B2AsP (#115), point defect C(As) / r2SCAN with HSE06 band edges / (0/−) defect level above the top of the valence band: 0.06 eV / (0/−) defect level below the bottom of the conduction band: 1.75 eV
rock-salt TiC, ε_[111] = +2%, uniaxial / WC / computed VBM–CBM gap: 0.00 eV
Ru2NiCuAl4 (100) surface (#107), 6.0 Å thick / PBEsol / γ_surf: 2.15 J m⁻²
Mg6GeO8 (#225), point defect Al(Ge) / r2SCAN with HSE06 band edges (remark: further charges may be stable) / E_ZPL (electron capture, initial charge 0): 4.34 eV / relaxation energy for electron capture in charge state 0: 1.52 eV / mean phonon energy Eph for capture of an electron by the 0 charge state: 63 meV / lower-bound estimate of the Huang–Rhys parameter S for electron trapping in charge state 0: 23.9 / configuration-coordinate crossing-point barrier for electron capture by the 0 charge state: 1.32 eV / Eem (radiative e⁻ capture, initial charge 0): 2.83 eV
Sr2SnI6 (C2/m), -1.5% biaxial strain in the (001) plane / r2SCAN50 / computed VBM–CBM gap: 5.19 eV
RbTlIrF6 (#163) / HSE06 / computed VBM–CBM gap: 2.10 eV
MnTi2S6 (#164) / HSE06 / computed direct band gap: 1.11 eV
LuInSe2 (R3m), +1% biaxial strain in the (0001) plane / r²SCAN / strain-induced change in total energy: 1.380 meV/atom / mean in-plane stress σ∥ (positive = tensile): 0.803 GPa
W3Mo (#65) / r²SCAN / ΔHf: 0.00 eV per atom
ε-Ag3Sn (Pmmn) / G0W0@r2SCAN / τe at 2 eV (G₀W₀): 17.2 fs / hot-electron inelastic mean free path at 2 eV calculated with G0W0: 16.3 nm / hot-electron inelastic mean free path at 5 eV calculated with G0W0: 3.7 nm / hot-hole lifetime at 2 eV (G0W0): 13.9 fs / hole λ_inel (2 eV, G₀W₀): 12.9 nm
Gd2Ge2O7 (P1) / r²SCAN / conduction-band density-of-states effective mass: 0.52 mₑ / 300 K effective density of conduction-band states NC: 9.3e+18 cm⁻³ / E(next same-spin CB) − E(lowest CB): 0.28 eV / separation between the spin-up and spin-down conduction band minima: 0.02 eV / effective mass of holes: 27 mₑ / hole density-of-states effective mass: 9.4 mₑ
BiCuOSe (#129) / vdW-DF3-opt2 / single-crystal elastic constant C33: 96.3 GPa / single-crystal elastic constant C44: 29.7 GPa / single-crystal elastic constant C66: 42.7 GPa
Y3Ag3Al8 (#71) / r²SCAN / shear modulus G: 54.7 GPa / modulus of elasticity in tension: 136 GPa / Poisson coefficient: 0.24 / density: 4.95 g/cm3 / incompressibility K: 88.5 GPa / elastic anisotropy index Aᵁ: 0.44
MgBrCl (#12) / r2SCAN+rVV10 / electron effective mass along the c axis: 0.32 mₑ / me* along b: 0.32 mₑ / electron effective mass m* parallel to the reciprocal axis a*: 0.39 mₑ
Si7As5 (#10) / r²SCAN / cell volume per atom: 23.9 A^3/atom
La3Pt2AuIn3 (P-62m) / PBEsol / cell volume per atom: 23.6 A^3/atom